DFT results

r2SCAN gives FeCoZnGe (I-4m2) an interband ε_2 at 0.5 eV of 20, an interband ε_2 at 0.75 eV of 29, an interband ε_2 at 1 eV of 33, an interband ε_2 at 1.25 eV of 32, an interband ε_2 at 1.5 eV of 32 and an interband ε_2 at 2 eV of 21. r2SCAN predicts that Zr2Rh2In3 (C2/m) has an interband ε_2 at 3 eV of 15 and an interband ε_2 at 5 eV of 11. r2SCAN predicts that Ca5Pd2In (I4/mcm, no. 140) has an interband ε_2 at 0.5 eV of 65, an interband ε_2 at 0.75 eV of 44, an interband ε_2 at 1 eV of 35, an interband ε_2 at 1.25 eV of 33, an interband ε_2 at 1.5 eV of 24 and an interband ε_2 at 2 eV of 11. r2SCAN gives AgSnSe2 (P4/mmm) an interband ε_2 at 3 eV of 11 and an interband ε_2 at 5 eV of 7.7. r2SCAN gives CoNi2InB (P4/mmm, no. 123) an interband ε_2 at 3 eV of 7.3 and an interband ε_2 at 5 eV of 10. r2SCAN predicts that EuRh3B2 (P6/mmm, no. 191) has an interband ε_2 at 0.5 eV of 67, an interband ε_2 at 0.75 eV of 33, an interband ε_2 at 1 eV of 23, an interband ε_2 at 1.25 eV of 21, an interband ε_2 at 1.5 eV of 19 and an interband ε_2 at 2 eV of 19. r2SCAN predicts that CaRh2Al10 (Cmcm, no. 63) has an interband ε_2 at 3 eV of 19 and an interband ε_2 at 5 eV of 8.1. r2SCAN+rVV10 predicts that Ni5SiS2 (I4/mmm, no. 139) has an interband ε_2 at 3 eV of 7.4 and an interband ε_2 at 5 eV of 6.1. r2SCAN predicts that Sc3Au4Ge2Si2 (Immm, no. 71) has an interband ε_2 at 0.5 eV of 40, an interband ε_2 at 0.75 eV of 22, an interband ε_2 at 1 eV of 21, an interband ε_2 at 1.25 eV of 19, an interband ε_2 at 1.5 eV of 21 and an interband ε_2 at 2 eV of 23. r2SCAN predicts that YSeS (P2_1/c, no. 14) has an interband ε_2 at 0.5 eV of 0.00, an interband ε_2 at 0.75 eV of 0.00, an interband ε_2 at 1 eV of 0.03, an interband ε_2 at 1.25 eV of 10, an interband ε_2 at 1.5 eV of 21 and an interband ε_2 at 2 eV of 18. r2SCAN gives SrScIn2 (P4/mmm, no. 123) an interband ε_2 at 3 eV of 13 and an interband ε_2 at 5 eV of 3.7. r2SCAN gives LaRh2Ga3 (Cmcm, no. 63) an interband ε_2 at 0.5 eV of 46, an interband ε_2 at 0.75 eV of 46, an interband ε_2 at 1 eV of 38, an interband ε_2 at 1.25 eV of 30, an interband ε_2 at 1.5 eV of 24 and an interband ε_2 at 2 eV of 15. r2SCAN gives LaMg2PtIn (I4mm, no. 107) an interband ε_2 at 0.5 eV of 67, an interband ε_2 at 0.75 eV of 33, an interband ε_2 at 1 eV of 29, an interband ε_2 at 1.25 eV of 30, an interband ε_2 at 1.5 eV of 24 and an interband ε_2 at 2 eV of 14. r2SCAN predicts that TiV2Al (F-43m) has an interband ε_2 at 0.5 eV of 17, an interband ε_2 at 0.75 eV of 16, an interband ε_2 at 1 eV of 24, an interband ε_2 at 1.25 eV of 41, an interband ε_2 at 1.5 eV of 32 and an interband ε_2 at 2 eV of 20. r2SCAN gives SrRhAg (Imma) an interband ε_2 at 0.5 eV of 47, an interband ε_2 at 0.75 eV of 34, an interband ε_2 at 1 eV of 27, an interband ε_2 at 1.25 eV of 27, an interband ε_2 at 1.5 eV of 24 and an interband ε_2 at 2 eV of 17. r2SCAN gives Ca4Al2N (I4_1/amd, no. 141) an interband ε_2 at 0.5 eV of 5.1, an interband ε_2 at 0.75 eV of 9.9, an interband ε_2 at 1 eV of 11, an interband ε_2 at 1.25 eV of 16, an interband ε_2 at 1.5 eV of 13 and an interband ε_2 at 2 eV of 12.